- NbW2Mo in F-43m: LDA (remark: doubtful) density of states within about 0.2 eV of the Fermi level 0.400 states/eV per atom
- HgBeS2 in Pna21: r2SCAN electrons per atom (filled shells, Hg 5d) 10, band centre from the valence band top (filled shells, Hg 5d) -6.20 eV, electrons per atom (filled shells, S 3p) 4.7, band centre from the valence band top (filled shells, S 3p) -2.57 eV
- CuLaSrS3 in #62: r2SCAN mean phonon frequency (Sr) 113 cm-1, mean phonon frequency (La) 109 cm-1, mean phonon frequency (Cu) 117 cm-1, mean phonon frequency (S) 225 cm-1
- Fm-3m Ba2MgWO6(110) on P213 ZrOS(110): r²SCAN+rVV10 work of separation 1.63 J/m², shortest distance across 2.09 Å, interface dipole -1.61 eV